HSE06+D3 predicts that C6I6 (P2_1/c, monoclinic) (-1.5% (001) biaxial strain) has a theoretical energy gap of 2.06 eV.

r2SCAN+U predicts that BiCaCr2O8 (F222, orthorhombic) (remark: has imaginary modes; without LO-TO splitting) has a top zone-centre optical mode of 889 cm⁻¹.

r²SCAN gives Ba2CaGe4Ir4 (Cmcm, orthorhombic) an electron occupation of the 5p subshell per barium atom of 6.0, a normalized first moment of the occupied Ba 5p projected density of states about EF of -13.57 eV, an electron occupation of the 5d subshell per iridium atom of 8.2, a normalized first moment of the occupied Ir 5d projected density of states about EF of -2.85 eV, an electron occupation of the 4s subshell per germanium atom of 1.5 and a normalized first moment of the occupied Ge 4s projected density of states about EF of -9.01 eV.

r²SCAN gives Sr2NdSbO6 (P21/c) an average self-force constant of Sr of 105 N/m, an average self-force constant of Nd of 248 N/m, an average self-force constant of Sb of 569 N/m and an average self-force constant of O of 174 N/m.

r²SCAN gives Al2Ni8Sn (C2/m, monoclinic) a mean Ni Bader volume of 12.8 Å3, a mean Al Bader volume of 5.4 Å3 and a mean Sn Bader volume of 14.9 Å3.

PET-OMAD-S (machine-learned potential) gives CsZnP (P-6m2) (-2.4% uniaxial strain along [1-100]) an atomic volume of 26.9 Å³ per atom.

r²SCAN predicts that I17Li13 (C2, monoclinic) has an ion-clamped dielectric constant of 4.27.

r²SCAN predicts that BGe2Ru3Sc3 (P-62m, hexagonal) has an electric field gradient (EFG) Vzz at scandium nuclei of -1.11 ×10²¹ V/m², a Sc-site field-gradient asymmetry parameter of 0.74, a magnitude of e²qQ/h at the Sc site of 5.92 MHz, a highest nuclear quadrupole resonance frequency of scandium of 1.20 MHz, an electric field gradient (EFG) Vzz at ruthenium nuclei of 4.89 ×10²¹ V/m² and a Ru-site field-gradient asymmetry parameter of 0.75.

r²SCAN predicts that AgCd2TlSe4 (I-42m) has a formation energy of -0.50 eV atom⁻¹.

r2SCAN+rVV10 gives FeRb3S3 (P2_1/c, monoclinic) a G-modulus of 9.5 GPa, an elastic modulus (E) of 24.7 GPa, a Poisson's ratio of 0.30, a crystallographic density Dx of 3.28 g/cm3, a bulk modulus of 20.3 GPa and a universal elastic anisotropy (AU) of 0.52.

GGA-PBEsol gives Cu3Au-type PbPd3 a net magnetization of 0.00 Bohr magnetons per atom.

r2SCAN+rVV10 predicts that a R-3c GaBO3(10-11)/P4_2/ncm AuBr(001) stack has an ideal work of separation of 0.241 J m⁻², a shortest distance across the interface of 2.89 angstrom and an interface dipole barrier of 0.432 eV.

r²SCAN predicts that Co2NiZn (P4mm, tetragonal) has an ε2 at 3 eV excluding the intraband (Drude) term of 12 and an ε2 at 5 eV excluding the intraband (Drude) term of 7.0.

r2SCAN+rVV10 predicts that I4/mcm Co2B(101) on Cmce KO(110) (remark: this method failed a lab check: work of separation) has an ideal work of separation of 1.22 J m⁻².

r²SCAN gives Ba2BiCuO6 (I4/mmm, tetragonal) an electron occupation of the 5p subshell per barium atom of 5.9, a normalized first moment of the occupied Ba 5p projected density of states about EF of -10.62 eV, an electron occupation of the 6s subshell per bismuth atom of 1.0, a normalized first moment of the occupied Bi 6s projected density of states about EF of -9.23 eV, an electron occupation of the 6p subshell per bismuth atom of 1.1 and a normalized first moment of the occupied Bi 6p projected density of states about EF of -4.47 eV.

r2SCAN+U gives Br6CeInSr (P-31c, trigonal) a hull distance of 38 meV atom⁻¹ and a crystallographic density Dx of 3.80 g/cm3.

GGA-PBEsol gives As2CdK4 (R-3m, rhombohedral) a formation energy of -0.39 eV atom⁻¹.

rev-vdW-DF2 predicts that Ga2Mg2S4Se (P-3m1, trigonal) has an energy of exfoliation of 16.1 meV Å⁻².

r2SCAN+rVV10 gives AuBiO2 (P2_1/m, monoclinic) (300 K) a phononic part of the thermal conductivity for heat flow along the crystallographic a axis of 6.2 W/m-K, a b-direction phonon thermal conductivity kph of 5.4 W/m-K and a lattice thermal conductivity along [001] of 3.8 W/m-K.

r²SCAN gives Fe2Ga2IrRhTi2 (P-4m2, tetragonal) an atomic volume of 13.2 Å³ per atom.

r2SCAN+U shifted to the HSE06 gap gives MoO12P3TiZn (R3c, rhombohedral) an ion-clamped dielectric constant of 3.68, a double refraction at long wavelengths of 0.115, a 589 nm birefringence of 1.071, a lowest photon energy with direct absorption coefficient α_dir ≥ 1 μm⁻¹ of 1.52 eV and a theoretical absorption onset relative to the band gap of 0.01 eV.

r2SCAN+rVV10 and r2SCAN predicts that Cu4Te4Zr (I-42m, tetragonal) has a position of the strongest infrared absorption band of 249 cm⁻¹, a band strength A of the most intense IR absorption of 172 km/mol, a sum of IR intensities of 329 km/mol and a highest polar longitudinal optical phonon frequency of 257 cm⁻¹.

PBEsol+DMFT predicts that AlFe2Zn (I-4m2, tetragonal) has a largest local d moment surviving at long times in the paramagnet of 1.746 μ_B and a largest instantaneous d-shell magnetic moment of 2.263 μ_B.

r2SCAN+rVV10 predicts that C14H10N6S4Zn (P2_12_12, orthorhombic) has an electron occupation of the 1s subshell per hydrogen atom of 0.6, an occupied H 1s band center relative to the valence band maximum of -6.92 eV, an electron occupation of the 3p subshell per sulfur atom of 4.3 and an occupied S 3p band center relative to the valence band maximum of -1.73 eV.